Computed values

Formula & Space group & Theory & Result \\
\hline
anti-rutile dititanium nitride & - & SG4 & conventional cell volume (Z = 2) 72.29 Å³ \\
Nb3Co4Zn & R-3m & r2SCAN+rVV10 & volume of the unit cell (hexagonal axes, 24 atoms) 328.3 Å³ \\
CsCo24Ge26 & P6/mmm & DFT-r2SCAN & unit cell volume 759.9 Å³; number of formula units Z 1; volume per atom 14.90 Å³ \\
BeCdHg3S5 & R3m & DFT-PBEsol & volume of the conventional unit cell (hexagonal axes, 30 atoms) 686.0 Å³ \\
La4Se3SCl4 & Pm & SevenNet-l3i5 (machine-learned potential) & volume of the unit cell (Z = 1) 302.3 Å³ \\
Rb2SrSnBr6 & P21/c & SevenNet-0 (machine-learned potential) & cell volume V (Z = 2) 787.3 Å³; volume per atom 39.37 Å³ \\
Sr2FeAl3O8 & P21 & r2SCAN+U & unit-cell volume (28 atoms) 393.4 Å³; volume per atom 14.05 Å³ \\
Mn4CrO8 & C2/m & r2SCAN+U & cell volume 297.7 Å³; number of formula units Z 2; volume per atom 11.45 Å³ \\
SrLiBi & P-6m2 & MS-PBEl & cell volume (3 atoms) 93.21 Å³ \\
Cr3Ir20C6 & Fm-3m & DFT-PBE & volume of the conventional unit cell (Z = 4) 1482 Å³ \\
Mn2IrN & P-6m2 & DFT-PBEsol & unit cell volume (Z = 1) 39.69 Å³ \\
Zr3Cu4Ga2 & P-62m & PET-MAD-S 1.6 (machine-learned potential) & unit cell volume (Z = 1) 143.4 Å³; volume per atom 15.94 Å³ \\
SnZrSSe3 & P21/m & r2SCAN+D3(BJ) & volume of the unit cell 303.6 Å³; number of atoms in the cell 12 \\
CsTlCu2Br3Cl & P1 & DFT-HSE06 & unit cell volume (Z = 1) 293.7 Å³ \\
KIrSe2 & R-3m & DFT-PBEsol & cell volume (hexagonal axes) 267.6 Å³; number of atoms in the cell 12 \\
MgCdZn2Te4 & P-4m2 & PBE+D3(BJ) & unit cell volume 247.3 Å³; number of formula units Z 1; volume per atom 30.91 Å³ \\
Na3FeTi7O17 & Cm & PBE+U & conventional cell volume 702.8 Å³; number of formula units Z 2 \\
CsBa7Bi3Se3 & R3 & r2SCAN+rVV10 & volume of the conventional unit cell (hexagonal axes, 42 atoms) 1668 Å³ \\
Heusler LiNi2Sn & - & DFT-PBEsol & cell volume V (16 atoms) 207.1 Å³ \\
AsOF & P21 & rVV10 & unit cell volume (Z = 2) 99.32 Å³ \\
ZrTiSn2 & Pmn21 & DFT (LDA) & unit cell volume 165.2 Å³; number of formula units Z 2 \\
LaAl3SiC4 & I4/m & DFT-r2SCAN & unit cell volume (72 atoms) 892.1 Å³ \\
ZrSn3S8 & R-3m & MACE-MPA-0 (machine-learned potential) & cell volume V (hexagonal axes) 869.6 Å³; number of formula units Z 3 \\
Ca3MgS4 & Pm-3m & DFT-PBE & volume of the unit cell 177.4 Å³; number of formula units Z 1 \\
Pd5Ni & C2/m & DFT-PBEsol & volume of the unit cell (12 atoms) 168.0 Å³ \\
PaNiIn & F-43m & DFT-r2SCAN & cell volume V (Z = 4) 260.6 Å³ \\
Zr4CN3 & P4/mmm & PET-OMAD-S (machine-learned potential) & unit-cell volume 96.14 Å³; number of atoms in the cell 8 \\
AlRh2 & I4/mmm & DFT-PBEsol & cell volume V (Z = 2) 81.14 Å³; volume per atom 13.52 Å³ \\
Sb2Ga2PAs3 & F-43m & DFT-r2SCAN & cell volume V (64 atoms) 1773 Å³; volume per atom 27.70 Å³ \\
YbIn3 & Pm-3m & r2SCAN+rVV10 & unit cell volume (4 atoms) 95.52 Å³ \\
Pb2PdCl6 & P21/c & DFT-HSE06 & conventional cell volume 499.4 Å³; number of atoms in the cell 18 \\
carborundum (SiC) & P63/mmc & GFN1-xTB (tight binding) & cell volume 38.25 Å³; number of formula units Z 2 \\